First-principles data

r2SCAN's bands fitted to HSE06's (with spin-orbit coupling) run on BeGeN2 in P4_12_12 finished: band gap of the bands used, in HSE06 with spin-orbit coupling = 4.93 eV
r2SCAN's bands fitted to HSE06's (with spin-orbit coupling) run on scheelite-type bismuth arsenate finished: band gap of the bands used, in HSE06 with spin-orbit coupling = 3.86 eV
r2SCAN's bands fitted to HSE06's (with spin-orbit coupling) run on RbSn3Sb3 in Pnma, temperature: 900, bands: hse06, carriers: electrons, doping: 19 finished: band gap of the bands used, in HSE06 with spin-orbit coupling = 0.82 eV
r2SCAN's bands fitted to HSE06's (with spin-orbit coupling) run on aluminum monoselenide in P6_3/mmc finished: band gap of the bands used, in HSE06 with spin-orbit coupling = 1.76 eV
r2SCAN's bands fitted to HSE06's (with spin-orbit coupling) run on Bi2TeS2 in R-3m finished: band gap of the bands used, in HSE06 with spin-orbit coupling = 0.52 eV
r2SCAN's bands fitted to HSE06's (with spin-orbit coupling) run on AgInTeSe in Cc finished: band gap of the bands used, in HSE06 with spin-orbit coupling = 0.81 eV
r2SCAN's bands fitted to HSE06's (with spin-orbit coupling) run on Ag2SiTe2Se in Cmc21, temperature: 300, bands: hse06, carriers: holes, doping: 19 finished: band gap of the bands used, in HSE06 with spin-orbit coupling = 1.03 eV
r2SCAN's bands fitted to HSE06's (with spin-orbit coupling) run on BaAgSb in P6_3/mmc, temperature: 900, bands: hse06, carriers: holes, doping: 19 finished: band gap of the bands used, in HSE06 with spin-orbit coupling = 0.36 eV